Simulation summary

PET-OMAD-S (machine-learned potential) predicts that WC-type MoN (space group P-6m2, #187) has a cell volume of 19.79 Å³, a number of formula units Z of 1 and a volume per atom of 9.893 Å³.

SevenNet-l3i5 (machine-learned potential) predicts that C4 Cd1 N4 Pb1 S4 (space group C2, #5) has a cell volume V of 638.7 Å³, a number of formula units Z of 2 and a volume per atom of 22.81 Å³.